## CuAu-type CuInS2
PBEsol results
unit cell volume (4 atoms): 83.05 Å³

## La2Ir3RhGe4 (P-4m2)
LDA results
unit cell volume: 179.6 Å³
number of atoms in the cell: 10
volume per atom: 17.96 Å³